First-principles data

NbMo3Co3 [P-6m2], -2.25% uniaxial strain along [11-20], other dimensions held; hybrid DFT (HSE06); density of states within about 0.2 eV of the Fermi energy 0.596 states/eV per atom
Er-Os compound ErOs2 [P63/mmc, No. 194]; DFT (r2SCAN); ε2 at 3 eV excluding the intraband (Drude) term 21; ε2 at 5 eV excluding the intraband (Drude) term 10
CeCr4Am3O12 [Pm]; r2SCAN+U; modulus of the Ce atomic spin moment with SO coupling 0.89 μB; modulus of the Cr atomic spin moment with SO coupling 2.36 μB; modulus of the Am atomic spin moment with SO coupling 5.28 μB; net spin magnetic moment including spin–orbit interaction 18.49 μB per formula unit
Bi6GeSe10 [R-3m, No. 166]; r2SCAN+rVV10; energy above the convex hull 12 meV/atom; E_coh 3.13 eV per atom; ρ_calc 7.33 g/cm³; heat of formation with spin-orbit effects included -0.313 eV per atom